Calculated properties

Compound & Symmetry & Method & Result \\
\hline
NaLi4ReO6 (sodium lithium rhenium oxide) & C2/m & r2SCAN & density of states effective mass for electrons 3.6 mₑ; CB effective density of states at 300 K 1.7e+20 cm^-3; energy separation to the next conduction band 0.18 eV; hole effective mass m_p* 3.7 mₑ; hole DOS effective mass 12 mₑ; effective density of states at the valence band edge at 300 K 1e+21 cm^-3 \\
C2H3N3O4SZn & P-1 & r²SCAN+rVV10 & density of states effective mass for electrons 10 mₑ; CB effective density of states at 300 K 8.3e+20 cm^-3; energy separation to the next conduction band 0.01 eV; hole effective mass m_p* 18 mₑ; hole DOS effective mass 8.6 mₑ; effective density of states at the valence band edge at 300 K 6.3e+20 cm^-3 \\
CsAsCl6 & C2/c & r²SCAN+rVV10 & density of states effective mass for electrons 1.8 mₑ; CB effective density of states at 300 K 5.8e+19 cm^-3; energy separation to the next conduction band 0.00 eV; hole effective mass m_p* 4.0 mₑ; hole DOS effective mass 4.0 mₑ; effective density of states at the valence band edge at 300 K 2e+20 cm^-3 \\
KLiBeF4 (potassium lithium beryllium fluoride) & P63 & r2SCAN & density of states effective mass for electrons 0.66 mₑ; CB effective density of states at 300 K 1.4e+19 cm^-3; energy separation to the next conduction band 1.36 eV; hole effective mass m_p* 9.9 mₑ; hole DOS effective mass 18 mₑ; effective density of states at the valence band edge at 300 K 1.8e+21 cm^-3 \\
MnAlW2O8 (manganese aluminum tungsten oxide) & P-1 & r²SCAN+U & density of states effective mass for electrons 7.9 mₑ; CB effective density of states at 300 K 5.6e+20 cm^-3; gap to the next-higher conduction band in the same spin channel 0.09 eV; hole effective mass m_p* 19 mₑ; hole DOS effective mass 12 mₑ; effective density of states at the valence band edge at 300 K 9.9e+20 cm^-3 \\
MgCrF4 & C2/c & r²SCAN+U & density of states effective mass for electrons 8.9 mₑ; CB effective density of states at 300 K 6.6e+20 cm^-3; gap to the next-higher conduction band in the same spin channel 0.00 eV; opposite-spin CB edge relative to the overall CB minimum 0.45 eV; hole effective mass m_p* 30 mₑ; hole DOS effective mass 12 mₑ \\
Cs2K2OsO4 (cesium potassium osmium oxide) & C2/m & r2SCAN & density of states effective mass for electrons 3.6 mₑ; CB effective density of states at 300 K 1.7e+20 cm^-3; gap to the next-higher conduction band in the same spin channel 0.53 eV; hole effective mass m_p* 12 mₑ; hole DOS effective mass 9.5 mₑ; effective density of states at the valence band edge at 300 K 7.3e+20 cm^-3 \\
Cs2CdPdF6 (cesium cadmium palladium fluoride) & I4/mmm & r2SCAN & density of states effective mass for electrons 4.8 mₑ; CB effective density of states at 300 K 2.7e+20 cm^-3; energy separation to the next conduction band 3.69 eV; hole effective mass m_p* 3.6 mₑ; hole DOS effective mass 4.1 mₑ; effective density of states at the valence band edge at 300 K 2e+20 cm^-3 \\
Sr2(OH)2IBr & Cm & r2SCAN & density of states effective mass for electrons 0.36 mₑ; CB effective density of states at 300 K 5.5e+18 cm^-3; energy separation to the next conduction band 1.73 eV; hole effective mass m_p* 1.5 mₑ; hole DOS effective mass 5.0 mₑ; effective density of states at the valence band edge at 300 K 2.8e+20 cm^-3 \\
Li2TlCoO4 (lithium thallium cobalt oxide) & I-42m & r²SCAN+U & density of states effective mass for electrons 0.21 mₑ; CB effective density of states at 300 K 2.4e+18 cm^-3; opposite-spin CB edge relative to the overall CB minimum 0.42 eV; hole effective mass m_p* 3.1 mₑ; hole DOS effective mass 3.0 mₑ; effective density of states at the valence band edge at 300 K 1.3e+20 cm^-3 \\
PdGeSeS2 & C2/m & r²SCAN+rVV10 & density of states effective mass for electrons 0.85 mₑ; CB effective density of states at 300 K 2e+19 cm^-3; energy separation to the next conduction band 0.18 eV; hole effective mass m_p* 1.1 mₑ; hole DOS effective mass 1.3 mₑ; effective density of states at the valence band edge at 300 K 3.9e+19 cm^-3 \\
Ba-Al-Bi compound Ba3Al2Bi4 & C2/c & r²SCAN+rVV10 & density of states effective mass for electrons 0.55 mₑ; CB effective density of states at 300 K 1e+19 cm^-3; energy separation to the next conduction band 0.08 eV; hole effective mass m_p* 0.27 mₑ; hole DOS effective mass 0.37 mₑ; effective density of states at the valence band edge at 300 K 5.7e+18 cm^-3 \\
gamma-glycine (aminoacetic acid) & - & r²SCAN+rVV10 & density of states effective mass for electrons 2.6 mₑ; CB effective density of states at 300 K 1.1e+20 cm^-3; energy separation to the next conduction band 0.26 eV; hole effective mass m_p* 7.7 mₑ; hole DOS effective mass 20 mₑ; effective density of states at the valence band edge at 300 K 2.2e+21 cm^-3 \\
TaBr2Cl2 & Immm & r²SCAN+rVV10 & density of states effective mass for electrons 3.4 mₑ; CB effective density of states at 300 K 1.5e+20 cm^-3; energy separation to the next conduction band 0.38 eV; hole effective mass m_p* 25 mₑ; hole DOS effective mass 25 mₑ; effective density of states at the valence band edge at 300 K 3.2e+21 cm^-3 \\
C24H24B2O6 & P-1 & r²SCAN+rVV10 & density of states effective mass for electrons 7.2 mₑ; CB effective density of states at 300 K 4.8e+20 cm^-3; energy separation to the next conduction band 0.03 eV; hole effective mass m_p* 5.4 mₑ; hole DOS effective mass 7.5 mₑ; effective density of states at the valence band edge at 300 K 5.2e+20 cm^-3 \\
NaPuW2O8 (sodium plutonium tungsten oxide) & I-4 & r2SCAN & density of states effective mass for electrons 14 mₑ; CB effective density of states at 300 K 1.2e+21 cm^-3; gap to the next-higher conduction band in the same spin channel 0.01 eV; opposite-spin CB edge relative to the overall CB minimum 0.75 eV; hole effective mass m_p* 43 mₑ; hole DOS effective mass 18 mₑ \\